Simulation summary

We ran r²SCAN+DMFT at 600 K with a fixed double counting, paramagnetic on MnW [Pm3̄m, No. 221] (double counting: fixed, bands: r2scan, kelvin: 600) and found that its calculated paramagnetic-phase band gap from dynamical mean-field theory is 0.0 eV, its DMFT quasiparticle mass enhancement m*/mb is 1.30, its γ per formula unit (DMFT) is 7.5 mJ/(mol K²), its long-time local moment from DMFT is 0.46 Bohr magnetons and its DMFT local moment μ_loc (instantaneous) is 1.8 Bohr magnetons.